* Co1 Ga1 Mn1 [I4mm]: r²SCAN m(Mn) 3.54 μB, m(Co) 1.58 μB, m(Ga) -0.07 μB
* cubic perovskite strontium ferrate(IV) [Pm3̄m]: r²SCAN m(Fe) 3.21 μB, m(O) 0.14 μB; vs measured: ordered moment 2.7 μB (cubic perovskite, for Fe, 77 K, stoichiometric, helical order), ordered moment 0.3 μB (for O, approximate value, neutron diffraction)